First-principles data

Al$_3$BAs$_4$ (Cm) by GGA-PBEsol => shear modulus (VRH average) 47.38 GPa, Young's modulus (Voigt–Reuss–Hill average) 119.0 GPa, Poisson's ratio (Hill) 0.256, empirically estimated Vickers hardness 7.154 GPa, longitudinal wave velocity of the polycrystalline aggregate 6.029 km/s
Fe2Pt3Ni7 (C2/m) by SevenNet-l3i5 (machine-learned potential) => shear modulus (VRH average) 71.55 GPa, Young's modulus (Voigt–Reuss–Hill average) 190.9 GPa, Poisson's ratio (Hill) 0.334, longitudinal wave velocity of the polycrystalline aggregate 4.789 km/s, polycrystalline transverse sound velocity 2.391 km/s, Θ$_D$ (elastic) 346.4 K
SrMgOTe (P63mc) by SevenNet-l3i5 (machine-learned potential) => shear modulus (VRH average) 20.78 GPa, Young's modulus (Voigt–Reuss–Hill average) 53.23 GPa, second-order elastic constant C$_{11}$ 73.65 GPa, second-order elastic constant C$_{12}$ 32.16 GPa, second-order elastic constant C$_{13}$ 25.27 GPa, second-order elastic constant C$_{33}$ 56.50 GPa
CdAlAsTe (R3m), on the lattice of CdAlSbTe by r²SCAN => shear modulus (VRH average) 22.72 GPa, Young's modulus (Voigt–Reuss–Hill average) 54.09 GPa, second-order elastic constant C$_{11}$ 56.88 GPa, second-order elastic constant C$_{12}$ 11.64 GPa, second-order elastic constant C$_{13}$ 12.27 GPa
W-Nb compound W$_3$Nb (Ama2) by SevenNet-l3i5 (machine-learned potential) => shear modulus (VRH average) 72.80 GPa, Young's modulus (Voigt–Reuss–Hill average) 200.6 GPa, Poisson's ratio (Hill) 0.378, longitudinal wave velocity of the polycrystalline aggregate 4.818 km/s, polycrystalline transverse sound velocity 2.137 km/s, Θ$_D$ (elastic) 280.4 K
Cd$_2$ZnSeTe$_2$ (Cmc2$_1$) by Stillinger-Weber (force field) => shear modulus (VRH average) 25.00 GPa, Young's modulus (Voigt–Reuss–Hill average) 64.85 GPa, Poisson's ratio (Hill) 0.297, longitudinal wave velocity of the polycrystalline aggregate 3.866 km/s, polycrystalline transverse sound velocity 2.078 km/s, Θ$_D$ (elastic) 222.7 K
Ba2ScSnO6 (Fm-3m) by SevenNet-l3i5 (machine-learned potential) => shear modulus (VRH average) 66.58 GPa, Young's modulus (Voigt–Reuss–Hill average) 170.7 GPa, second-order elastic constant C$_{11}$ 228.3 GPa, second-order elastic constant C$_{12}$ 81.69 GPa, second-order elastic constant C$_{44}$ 62.44 GPa, Poisson's ratio (Hill) 0.282
Au5Ag2 (C2/c) by PET-MAD-S 1.6 (machine-learned potential) => shear modulus (VRH average) 26.39 GPa, Young's modulus (Voigt–Reuss–Hill average) 73.42 GPa, Poisson's ratio (Hill) 0.391, longitudinal wave velocity of the polycrystalline aggregate 3.032 km/s, polycrystalline transverse sound velocity 1.283 km/s, Θ$_D$ (elastic) 165.5 K
Mg3Cd2HgSe6 (P3m1) by PET-MAD-S 1.6 (machine-learned potential) => shear modulus (VRH average) 16.89 GPa, Young's modulus (Voigt–Reuss–Hill average) 45.35 GPa, second-order elastic constant C$_{11}$ 71.88 GPa, second-order elastic constant C$_{12}$ 38.59 GPa, second-order elastic constant C$_{13}$ 33.46 GPa, second-order elastic constant C$_{33}$ 76.78 GPa
cadmium zinc tin oxide (CdZnSn$_2$O$_6$) (R3) by MACE-MPA-0 (machine-learned potential) => shear modulus (VRH average) 35.54 GPa, Young's modulus (Voigt–Reuss–Hill average) 97.65 GPa, second-order elastic constant C$_{11}$ 248.1 GPa, second-order elastic constant C$_{12}$ 124.5 GPa, second-order elastic constant C$_{13}$ 74.85 GPa, second-order elastic constant C$_{33}$ 162.0 GPa
sodium lithium tin oxide (Na$_2$Li$_2$SnO$_4$) (C2/m) by GGA-PBEsol => shear modulus (VRH average) 42.48 GPa, Young's modulus (Voigt–Reuss–Hill average) 105.9 GPa, Poisson's ratio (Hill) 0.246, longitudinal wave velocity of the polycrystalline aggregate 5.784 km/s, polycrystalline transverse sound velocity 3.356 km/s
LiAgAl2S4 (I-42m) by GGA-PBEsol => shear modulus (VRH average) 21.96 GPa, Young's modulus (Voigt–Reuss–Hill average) 58.81 GPa, second-order elastic constant C$_{11}$ 80.32 GPa, second-order elastic constant C$_{12}$ 59.67 GPa, second-order elastic constant C$_{13}$ 47.22 GPa, second-order elastic constant C$_{33}$ 80.15 GPa